First-principles data

Pd₂Pt₉Au (P4/mmm) / r2SCAN / plasma frequency ωp 6.23 eV / RMS Fermi velocity 3.86 ×10⁵ m/s / electrical resistivity times electron MFP 5.99 ×10⁻¹⁶ Ω m² / ħω_p,min 6.08 eV / ħω_p (max) 6.30 eV / product of resistivity and electron mean free path along the most favourable axis 5.78 ×10⁻¹⁶ Ω m²
SrMgPt₂Ga₄ (Amm2) / r2SCAN / plasma frequency ωp 4.54 eV / RMS Fermi velocity 6.92 ×10⁵ m/s / electrical resistivity times electron MFP 17.6 ×10⁻¹⁶ Ω m² / ħω_p,min 3.95 eV / ħω_p (max) 5.34 eV / product of resistivity and electron mean free path along the most favourable axis 12.7 ×10⁻¹⁶ Ω m²
CaYS2 (P4/mmm) / r2SCAN / plasma frequency ωp 4.92 eV / RMS Fermi velocity 8.57 ×10⁵ m/s / electrical resistivity times electron MFP 17.7 ×10⁻¹⁶ Ω m² / ħω_p,min 4.74 eV / ħω_p (max) 5.01 eV / product of resistivity and electron mean free path along the most favourable axis 17.2 ×10⁻¹⁶ Ω m²
La₂Mn₂GeSi (P4mm) / r2SCAN / plasma frequency ωp 1.23 eV / RMS Fermi velocity 2.09 ×10⁵ m/s / electrical resistivity times electron MFP 74.4 ×10⁻¹⁶ Ω m² / ħω_p,min 0.94 eV / ħω_p (max) 1.36 eV / product of resistivity and electron mean free path along the most favourable axis 63.1 ×10⁻¹⁶ Ω m²